Calculated properties

| Crystal | Space group | Theory | DOS at E_F with SOC [per eV per atom] |
|---|---|---|---|
| monoclinic IrSnSe3 | P2_1/m, no. 11 | r2SCAN+rVV10 | 0.35 |